Calculated properties

Formula  Symmetry  Method  Result
Hf2ZrNi4As4  Pm  r2SCAN meta-GGA  elastic modulus c11 219 GPa; elastic modulus c12 97.7 GPa; elastic modulus c13 99.2 GPa; elastic modulus c22 231 GPa; elastic modulus c23 112 GPa; elastic modulus c33 259 GPa
SrAl2Si2  P-3m1  r2SCAN meta-GGA  elastic modulus c11 141 GPa; elastic modulus c12 35.4 GPa; elastic modulus c13 27.6 GPa; elastic modulus c33 114 GPa; elastic modulus c44 38.4 GPa; elastic modulus c14 9.9 GPa